DFT results

compound	space group	theory	result
MgNi2	P63/mmc	r²SCAN	absorptive part of the interband relative permittivity at 3 eV 8.9; absorptive part of the interband relative permittivity at 5 eV 5.9
Sc₂Al₃	Fdd2, no. 43	r²SCAN	absorptive part of the interband relative permittivity at 0.5 eV 70; absorptive part of the interband relative permittivity at 0.75 eV 45; absorptive part of the interband relative permittivity at 1 eV 40; absorptive part of the interband relative permittivity at 1.25 eV 32; absorptive part of the interband relative permittivity at 1.5 eV 27; absorptive part of the interband relative permittivity at 2 eV 15
Mg₆RhPt₂	P-3m1, no. 164	r²SCAN	absorptive part of the interband relative permittivity at 3 eV 9.2; absorptive part of the interband relative permittivity at 5 eV 5.1
Nb₅Al₂C₃	R-3m, no. 166	r²SCAN	absorptive part of the interband relative permittivity at 3 eV 19; absorptive part of the interband relative permittivity at 5 eV 11
CaCoNi	Imma	r²SCAN	absorptive part of the interband relative permittivity at 0.5 eV 29; absorptive part of the interband relative permittivity at 0.75 eV 39; absorptive part of the interband relative permittivity at 1 eV 43; absorptive part of the interband relative permittivity at 1.25 eV 33; absorptive part of the interband relative permittivity at 1.5 eV 28; absorptive part of the interband relative permittivity at 2 eV 19
MgRh₂CuB	P4/mmm, no. 123	r²SCAN	absorptive part of the interband relative permittivity at 3 eV 16; absorptive part of the interband relative permittivity at 5 eV 5.1
NaRh2O4	Pnma	r²SCAN	absorptive part of the interband relative permittivity at 3 eV 6.9; absorptive part of the interband relative permittivity at 5 eV 6.4
Sc₃MgPt₂	P4/mmm, no. 123	r²SCAN	absorptive part of the interband relative permittivity at 0.5 eV 52; absorptive part of the interband relative permittivity at 0.75 eV 28; absorptive part of the interband relative permittivity at 1 eV 27; absorptive part of the interband relative permittivity at 1.25 eV 20; absorptive part of the interband relative permittivity at 1.5 eV 15; absorptive part of the interband relative permittivity at 2 eV 11